According to revTPSS, CaPdSi (space group P2$_{1}$/c) has a volume of the unit cell of 229.6 Å³ and a number of atoms in the cell of 12.

According to revTPSS, Sr$_{3}$ZnAl$_{3}$Si$_{2}$ (space group P$\bar{6}$2m) has a volume of the unit cell of 203.8 Å³, a number of atoms in the cell of 9 and a volume per atom of 22.64 Å³.

At the PBEsol+D3 level, Al$_{3}$PAsSb (space group P3m1) shows a volume of the unit cell (6 atoms) of 144.1 Å³.

At the r²SCAN-L level, TiNb$_{2}$Si$_{2}$C$_{5}$ (space group R3m) shows a volume of the unit cell (hexagonal axes) of 375.2 Å³, a number of formula units Z of 3 and a volume per atom of 12.51 Å³.